Computed values

[HSE06+D3] monoclinic TiSn4Se10 in C2/m, #12, freestanding sheet, number of layers: 1: computed bandgap energy = 0.83 eV
[evGW@r2SCAN] cubic Mg6ZrTe8 in Fm-3m, #225: computed bandgap energy = 1.33 eV
[r2SCAN+rVV10] Si22C46N14H18 glass (mass density 2.382 g cm⁻³) (remark: a learned potential made the glass; this method failed its lab check; its conductivities tend to be low): 100 K thermal conductivity by the Allen-Feldman (AF) method = 0.410 W/mK, 150 K thermal conductivity by the Allen-Feldman (AF) method = 0.653 W/mK, 200 K thermal conductivity by the Allen-Feldman (AF) method = 0.836 W/mK, 250 K thermal conductivity by the Allen-Feldman (AF) method = 0.969 W/mK, 400 K thermal conductivity by the Allen-Feldman (AF) method = 1.19 W/mK, 500 K thermal conductivity by the Allen-Feldman (AF) method = 1.27 W/mK
[DFT-r2SCAN] monoclinic Ba24Sr5 in Cm, #8: cell volume per atom = 65.0 Å^3/atom
[Boltzmann equation in PET-MAD, on a structure that the potential relaxed and DFT didn't] CdIn2GeN4 in Pmn21, temperature: 300: mean lattice thermal conductivity κL at 300 K (BTE, machine learning potential) = 28.87 W/mK, MLIP-BTE lattice thermal conductivity κL in the best-conducting direction at 300 K = 31.40 W/mK, κL along the lowest-κ direction at 300 K (MLIP, BTE) = 25.20 W/mK, κL anisotropy (max/min) at 300 K from the phonon BTE with an ML potential = 1.25, mean phonon thermal conductivity κph at 300 K for isotopically pure material (Boltzmann transport, machine-learned force field) = 30.07 W/mK, MLIP-BTE average phonon linewidth normalized by frequency at 300 K = 0.55 %
[r2SCAN+U] tetragonal Cs2UOCl5 in I4mm, #107: me* in the ab plane = 8.4 m_0
[r2SCAN + spin-orbit coupling] Sr3Al2N4 in Pnna, electrons: Seebeck coefficient (1e+18 cm⁻³ doping, 600 K) = -459 μV K⁻¹, Seebeck coefficient (1e+19 cm⁻³ doping, 600 K) = -266 μV K⁻¹, Seebeck coefficient (1e+20 cm⁻³ doping, 600 K) = -103 μV K⁻¹
[r2SCAN+rVV10] orthorhombic CaIn5Bi2 in Pbam, #55: electron occupation of the 5s subshell per indium atom = 1.4, centroid of the occupied In 5s PDOS (EF = 0) = -4.69 eV, electron occupation of the 5p subshell per indium atom = 1.8, electron occupation of the 6s subshell per bismuth atom = 1.8, centroid of the occupied Bi 6s PDOS (EF = 0) = -10.76 eV, electron occupation of the 6p subshell per bismuth atom = 3.3
[DFT-HSE06] monoclinic Bi2P4O13 in C2/c, #15, Cl on the O site (ClO), on the 8f position with (x, y, z) = (0.11, 0.49, 0.39) (remark: further charges may be stable): (+/-) transition level above the valence band = 3.81 eV, (+/-) transition level below the conduction band = 2.53 eV
[DFT (LDA)] triclinic C4H10O in P1, #1 (remark: doubtful): hole eff. mass (directional harmonic avg.) = 6.555 m_0
[DD-RSH-CAM] orthorhombic MgCd3Te4 in Amm2, #38, In on the Cd site (InCd), Wyckoff position 2a (0, 0, 0.5) (remark: further charges may be stable): (+/-) transition level above the valence band = 2.23 eV, (+/-) transition level below the conduction band = 0.15 eV
[DFT-r2SCAN] rhombohedral Na2BaSr2Sn2 in R-3m, #166: convex hull distance ΔE_hull = 44 meV/atom, cohesive energy Ec = 2.58 eV/atom, mass density = 3.85 g/cm^3, spin-orbit-corrected formation energy per atom = -0.541 eV/atom